Simulation summary

r2SCAN+U run on CaFeSn2O6 (P42/nmc), at 600 K finished: lattice thermal conductivity κ_L = 2.5 W m⁻¹ K⁻¹, lattice thermal conductivity without isotope scattering = 2.5 W m⁻¹ K⁻¹, lattice thermal conductivity at a crystallite size of 100 nm = 2.2 W m⁻¹ K⁻¹, thermal diffusivity of the lattice = 0.75 mm²/s, C_V/V = 3.27 MJ/(m³ K), heat-capacity-weighted phonon–phonon linewidth in per cent of frequency = 6.3
r2SCAN+rVV10 run on Fr2 I6 Pa1 (Fm3̄m, No. 225) finished: theoretical minimum direct band gap = 1.14 eV, theoretical band gap including spin-orbit coupling = 0.93 eV
r2SCAN meta-GGA run on Ca1 N1 Rh1 (P4/mmm, No. 123) finished: elastic constant C11 = 110 GPa, elastic constant C12 = 75.3 GPa, elastic constant C13 = 54.7 GPa, elastic constant C33 = 634 GPa, elastic constant C44 = 34.3 GPa, elastic constant C66 = 64.5 GPa
r2SCAN+U run on La2 O6 Ti1 V1 (P2₁/c, No. 14) finished: E_f = -3.46 eV per atom
r2SCAN meta-GGA run on La1 Li2 O2 Pr1 Se2 (P4mm, No. 99) finished: volume per atom = 18.9 Å³ per atom
r2SCAN meta-GGA run on Pt4 Rh2 Sb1 (C2/m, No. 12) finished: D(E_F) = 1.03 per eV per atom
r2SCAN+rVV10 shifted to the HSE06 gap run on Ag2 S1 Se2 Sn1 (Cmc2₁, No. 36) finished: refractive index along the a axis at 589 nm = 3.42, n (E ∥ b, λ = 589 nm) = 2.79, real part of the refractive index for E ∥ c at 589 nm = 2.63
r2SCAN meta-GGA run on Cs1 F3 H1 (P2₁/c, No. 14) finished: average Bader volume of Cs = 36.7 Å³, average Bader volume of H = 0.9 Å³, average Bader volume of F = 17.0 Å³
r2SCAN meta-GGA run on O6 Ta2 Zn1 (P321, No. 150) finished: Zn-projected ⟨ω_ph⟩ = 177 cm-1, Ta-projected ⟨ω_ph⟩ = 177 cm-1, O-projected ⟨ω_ph⟩ = 458 cm-1
r2SCAN + spin-orbit coupling run on Al1 Mg1 S7 Y3 (P6₃, No. 173), positive charge carriers (holes) finished: Seebeck coefficient S at T = 300 K and doping concentration 1e+18 cm⁻³ = 509 μV/K, Seebeck coefficient S at T = 300 K and doping concentration 1e+19 cm⁻³ = 317 μV/K, Seebeck coefficient S at T = 300 K and doping concentration 1e+20 cm⁻³ = 160 μV/K, Seebeck coefficient S at T = 300 K and doping concentration 1e+21 cm⁻³ = 43 μV/K
r2SCAN meta-GGA run on Al1 Nb1 Zn1 (Imma, No. 74) finished: Nb 4d orbital occupancy per atom = 4.5, Nb 4d-band center vs. E_F (occupied states) = -1.88 eV, Zn 3d orbital occupancy per atom = 9.9, Zn 3d-band center vs. E_F (occupied states) = -7.84 eV, Al 3p orbital occupancy per atom = 2.7, Al 3p-band center vs. E_F (occupied states) = -3.77 eV
HSE06 hybrid DFT run on β-TeO₃, O 1s level finished: BE relative to the VBM = 526.87 eV
r2SCAN meta-GGA run on Ge1 Hf2 Sb3 (P4̄m2, No. 115) finished: Drude plasma energy ħΩ_p = 3.60 eV, Fermi velocity v_F (rms) = 5.88 ×10⁵ m/s, interconnect figure of merit ρλ = 24.8 ×10⁻¹⁶ Ω m², smallest intraband plasma frequency = 2.11 eV, maximum Drude plasma frequency = 4.15 eV, electrical resistivity times electron mean free path (ρ·λ) for transport along the best axis = 19.4 ×10⁻¹⁶ Ω m²
r2SCAN+rVV10 run on C₂₄H₂₆Co (P1̄, No. 2) finished: average Co Bader charge = 0.77 e, average C Bader charge = -0.06 e, average H Bader charge = 0.03 e
r2SCAN+rVV10 run on Dy1 S8 Sm3 Tl4 (R3̄m, No. 166) finished: electron effective mass for density of states calculations = 1.5 m₀, effective DOS N_c (T = 300 K) = 4.7e+19 cm^-3, energy difference between the first and second conduction bands = 0.05 eV, hole effective mass m_p* = 0.36 m₀, density of states effective mass of holes = 0.38 m₀, VB effective density of states at 300 K = 5.9e+18 cm^-3
r2SCAN+rVV10 run on Tl2PaTe3 (C2/m) finished: distance between the nearest protactinium and tellurium atoms = 3.08 Å, distance between the nearest thallium and tellurium atoms = 3.32 Å
r2SCAN+rVV10 run on Nb3VTe6 (P6322) finished: N_4d(E_F) of Nb in states/(eV·Nb atom) = 0.17, N_3d(E_F) of V in states/(eV·V atom) = 0.40, N_5s(E_F) of Te in states/(eV·Te atom) = 0.006, N_5p(E_F) of Te in states/(eV·Te atom) = 0.044
r2SCAN meta-GGA run on Sr2CuAu6Sn (C2/m) finished: N(E_F) with SOC = 0.35 per eV per atom
r2SCAN+rVV10 shifted to the HSE06 gap run on C₂H₆N₄S (C2/c, No. 15) finished: threshold energy for direct absorption of 1 per micrometer = 4.33 eV, theoretical optical absorption onset relative to E_g = 0.10 eV, threshold energy for direct absorption of 10 per micrometer = 4.43 eV, coefficient of direct absorption for 589 nm light = 0.00 per μm, ideal solar cell efficiency for a 0.5 μm thick absorber with direct absorption only = 0.0 %
r2SCAN meta-GGA run on La1 Mg4 Ni2 (Cmmm, No. 65) finished: N_5d(E_F) of La in states/(eV·La atom) = 0.93, N_4f(E_F) of La in states/(eV·La atom) = 0.082, N_3d(E_F) of Ni in states/(eV·Ni atom) = 0.54
r2SCAN meta-GGA run on Co1 Fe3 Si4 (R3, No. 146) finished: mass density = 6.52 g/cm3, formation energy with respect to competing phases = -2 meV per atom, cohesive energy = 5.01 eV per atom, density of states at the Fermi level = 0.40 per eV per atom
DFT (PBEsol) run on Al1 Li2 O4 Rh1 (P2/m, No. 10) finished: lowest zone-center optical phonon frequency (negative if imaginary) = 169.9 cm-1, orientationally averaged electronic relative permittivity ε_r,∞ = 4.777, long-wavelength refractive index n_∞ averaged over polarisation directions = 2.186
r2SCAN meta-GGA run on Ag2 Ba1 Zn4 (I4/mmm, No. 139) finished: 450 nm reflectance = 66 %, 550 nm reflectance = 60 %, 633 nm reflectance = 59 %, 650 nm reflectance = 60 %
HSE06 hybrid DFT run on Al1 Au1 S2 (C2/c, No. 15), (001) surface, slab thickness = 14.6 Å finished: VBM depth below vacuum = 6.08 eV
r2SCAN meta-GGA run on Bi1 Mg2 Pd4 Sb1 (R3̄m, No. 166) finished: N_4d(E_F) of Pd in states/(eV·Pd atom) = 0.20, N_6s(E_F) of Bi in states/(eV·Bi atom) = 0.061, N_6p(E_F) of Bi in states/(eV·Bi atom) = 0.51, N_5s(E_F) of Sb in states/(eV·Sb atom) = 0.095, N_5p(E_F) of Sb in states/(eV·Sb atom) = 0.46
r2SCAN+U run on Ba2 Cr1 O6 Pu1 (Fm3̄m, No. 225) finished: magnetic moment = 0.00 μB/atom
r2SCAN + spin-orbit coupling run on Co1 S1 Sb1 (Pbca, No. 61), n-type conduction (remark: The undoped crystal's own electrons and holes change the coefficient by 10 μV/K or more up to 10¹⁸ per cm³ at 600 K and up to 10²⁰ at 900 K, and the second set's often at heavier doping and lower temperature too. Those values hang on the gap, and on giving electrons and holes the same relaxation time. r2SCAN usually makes a gap too narrow. HSE06 gives these bands a gap of 1.32 eV) finished: (S²σ/τ)_max at T = 300 K subject to abs(S) ≥ 100 μV/K = 14 ×10¹⁰ W/(m K² s)
r2SCAN meta-GGA run on Au1 Nb1 S2 (P6₃/mmc, No. 194) finished: Drude plasma energy ħΩ_p = 0.47 eV, Fermi velocity v_F (rms) = 2.18 ×10⁵ m/s, interconnect figure of merit ρλ = 533 ×10⁻¹⁶ Ω m², smallest intraband plasma frequency = 0.47 eV, maximum Drude plasma frequency = 0.48 eV, electrical resistivity times electron mean free path (ρ·λ) for transport along the best axis = 482 ×10⁻¹⁶ Ω m²
r2SCAN+U+rVV10 run on quadruple perovskite NdCu₃Fe₄O₁₂ finished: E_f = -1.58 eV per atom
r2SCAN meta-GGA run on Ir1 O5 Ru2 (P4/m, No. 83) finished: mass density = 7.31 g/cm3, formation energy with respect to competing phases = 363 meV per atom, cohesive energy = 4.95 eV per atom, density of states at the Fermi level = 0.42 per eV per atom
HSE06 + spin-orbit coupling run on SrAgAs (P63/mmc), holes finished: Seebeck coefficient S at T = 900 K and doping concentration 1e+18 cm⁻³ = 83 μV/K, Seebeck coefficient S at T = 900 K and doping concentration 1e+19 cm⁻³ = 288 μV/K, Seebeck coefficient S at T = 900 K and doping concentration 1e+20 cm⁻³ = 146 μV/K
HSE06 + spin-orbit coupling run on ordered CaMgGe₀.₅Si₀.₅ (P4mm, No. 99), n-type conduction finished: largest ratio of power factor to scattering time at 300 K = 12 ×10¹⁰ W/(m K² s), largest ratio of power factor to scattering time at 600 K = 37 ×10¹⁰ W/(m K² s), largest ratio of power factor to scattering time at 900 K = 73 ×10¹⁰ W/(m K² s)